With r2SCAN+rVV10, we obtain for Y2NBr2Cl in C2/m an isochoric molar heat capacity at 50 K of 40.8 J/(mol K), an isochoric molar heat capacity at 100 K of 87.0 J/(mol K), an isochoric molar heat capacity at 200 K of 122.4 J/(mol K), an isochoric molar heat capacity at 298 K of 135.0 J/(mol K), an isochoric molar heat capacity at 600 K of 145.2 J/(mol K) and an isochoric molar heat capacity at 1000 K of 148.2 J/(mol K).
With r²SCAN, we obtain for ZnNaKP2O7 in P21/c an isochoric molar heat capacity at 50 K of 50 J/(mol K), an isochoric molar heat capacity at 100 K of 104 J/(mol K), an isochoric molar heat capacity at 200 K of 168 J/(mol K), an isochoric molar heat capacity at 298 K of 206 J/(mol K), an isochoric molar heat capacity at 600 K of 263 J/(mol K) and an isochoric molar heat capacity at 1000 K of 284 J/(mol K).
Experiment gives MgO (periclase, Fm-3m) a heat capacity of 37.11 J/(mol K) (298.15 K). With r²SCAN, we obtain for B4 magnesium monoxide (MgO) an isochoric molar heat capacity at 50 K of 2.4 J/(mol K), an isochoric molar heat capacity at 100 K of 10.0 J/(mol K), an isochoric molar heat capacity at 200 K of 26.2 J/(mol K), an isochoric molar heat capacity at 298 K of 36.0 J/(mol K), an isochoric molar heat capacity at 600 K of 45.6 J/(mol K) and an isochoric molar heat capacity at 1000 K of 48.2 J/(mol K).
Calculations on C2H10Li2N2O8S2 in C2/c with r2SCAN+rVV10 yield an isochoric molar heat capacity at 50 K of 49 J/(mol K), an isochoric molar heat capacity at 100 K of 117 J/(mol K), an isochoric molar heat capacity at 200 K of 211 J/(mol K), an isochoric molar heat capacity at 298 K of 281 J/(mol K), an isochoric molar heat capacity at 600 K of 426 J/(mol K) and an isochoric molar heat capacity at 1000 K of 517 J/(mol K).
With r2SCAN+rVV10, we obtain for argentic fluoride (AgF2) in Pbcn an isochoric molar heat capacity at 50 K of 18.3 J/(mol K), an isochoric molar heat capacity at 100 K of 38.4 J/(mol K), an isochoric molar heat capacity at 200 K of 59.1 J/(mol K), an isochoric molar heat capacity at 298 K of 66.6 J/(mol K), an isochoric molar heat capacity at 600 K of 72.6 J/(mol K) and an isochoric molar heat capacity at 1000 K of 74.1 J/(mol K).
With r2SCAN+rVV10, we obtain for MnCsAs in P4/nmm an isochoric molar heat capacity at 50 K of 33.3 J/(mol K), an isochoric molar heat capacity at 100 K of 56.7 J/(mol K), an isochoric molar heat capacity at 200 K of 69.3 J/(mol K), an isochoric molar heat capacity at 298 K of 72.3 J/(mol K), an isochoric molar heat capacity at 600 K of 74.1 J/(mol K) and an isochoric molar heat capacity at 1000 K of 74.7 J/(mol K).
Calculations on trirutile MoCr2O6 with r2SCAN+U yield an isochoric molar heat capacity at 50 K of 10.8 J/(mol K), an isochoric molar heat capacity at 100 K of 46.8 J/(mol K), an isochoric molar heat capacity at 200 K of 119.7 J/(mol K), an isochoric molar heat capacity at 298 K of 161.1 J/(mol K), an isochoric molar heat capacity at 600 K of 204.3 J/(mol K) and an isochoric molar heat capacity at 1000 K of 216.9 J/(mol K).
With r²SCAN, we obtain for sodium zinc orthosilicate (Na2ZnSiO4) in Pc an isochoric molar heat capacity at 50 K of 24.0 J/(mol K), an isochoric molar heat capacity at 100 K of 65.6 J/(mol K), an isochoric molar heat capacity at 200 K of 119.2 J/(mol K), an isochoric molar heat capacity at 298 K of 148.0 J/(mol K), an isochoric molar heat capacity at 600 K of 181.6 J/(mol K) and an isochoric molar heat capacity at 1000 K of 192.0 J/(mol K).
With r²SCAN, we obtain for zinc fluorogermanate (ZnGeF6) in P-31c an isochoric molar heat capacity at 50 K of 25.6 J/(mol K), an isochoric molar heat capacity at 100 K of 70.4 J/(mol K), an isochoric molar heat capacity at 200 K of 131.2 J/(mol K), an isochoric molar heat capacity at 298 K of 160.8 J/(mol K), an isochoric molar heat capacity at 600 K of 188.0 J/(mol K) and an isochoric molar heat capacity at 1000 K of 195.2 J/(mol K).
Calculations on RuCo in Pmma with r²SCAN yield an isochoric molar heat capacity at 50 K of 8.0 J/(mol K), an isochoric molar heat capacity at 100 K of 27.2 J/(mol K), an isochoric molar heat capacity at 200 K of 42.2 J/(mol K), an isochoric molar heat capacity at 298 K of 46.2 J/(mol K), an isochoric molar heat capacity at 600 K of 49.0 J/(mol K) and an isochoric molar heat capacity at 1000 K of 49.6 J/(mol K).
With r²SCAN, we obtain for Pd3Sr2O8 in R-3m an isochoric molar heat capacity at 50 K of 34 J/(mol K), an isochoric molar heat capacity at 100 K of 91 J/(mol K), an isochoric molar heat capacity at 200 K of 190 J/(mol K), an isochoric molar heat capacity at 298 K of 246 J/(mol K), an isochoric molar heat capacity at 600 K of 300 J/(mol K) and an isochoric molar heat capacity at 1000 K of 316 J/(mol K).
Calculations on PtP2S6 in C2 with r2SCAN+rVV10 yield an isochoric molar heat capacity at 50 K of 38.7 J/(mol K), an isochoric molar heat capacity at 100 K of 94.5 J/(mol K), an isochoric molar heat capacity at 200 K of 158.4 J/(mol K), an isochoric molar heat capacity at 298 K of 187.2 J/(mol K), an isochoric molar heat capacity at 600 K of 213.3 J/(mol K) and an isochoric molar heat capacity at 1000 K of 220.5 J/(mol K).